Calculated properties

Compound	Symmetry	System	Theory	Result
hexagonal WC	-	-	DFT-r2SCAN	softest optical mode frequency at q = 0 (negative if unstable) 569.2 cm⁻¹
LiBaAs	P-6m2	C on As's site	r²SCAN+rVV10 with HSE06 band edges	(+3/+2) defect level above the top of the valence band 0.13 eV; (+3/+2) defect level below the bottom of the conduction band 1.09 eV; (+2/+1) defect level above the top of the valence band 0.18 eV; (+2/+1) defect level below the bottom of the conduction band 1.04 eV; (+1/0) defect level above the top of the valence band 0.40 eV; (+1/0) defect level below the bottom of the conduction band 0.82 eV
LaScTeO6	P-31c	at 300 K	DFT-r2SCAN	wavenumber below which modes carry 50% of the heat in a polycrystal with 100 nm grains 72 cm⁻¹; wavenumber below which modes carry 90% of the heat in a polycrystal with 100 nm grains 305 cm⁻¹
tetragonal InGaAlBP4	I-4	-	PET-OMAD-S (machine-learned potential)	atomic volume 18.8 Å^3/atom